Simulation summary

crystal, symmetry, functional, remark, result
Ba₂CoBr₆ (barium cobalt bromide), "P2₁/c, monoclinic", r²SCAN+U+rVV10, -, cell volume V (18 atoms) 562.3 Å³
Ba₂HfMnO₆ (barium hafnium manganese oxide), "P4/mmm, tetragonal", SevenNet-l3i5 (machine-learned potential), not the ground state, volume of the unit cell 139.9 Å³; number of formula units Z 1
GeSi₃O₈, "P312, trigonal", SevenNet-0+D3(BJ) (machine-learned potential), -, unit cell volume 386.5 Å³; number of formula units Z 2
Rb₄SSe, "P4/mmm, tetragonal", PBEsol, -, cell volume V 238.8 Å³; number of formula units Z 1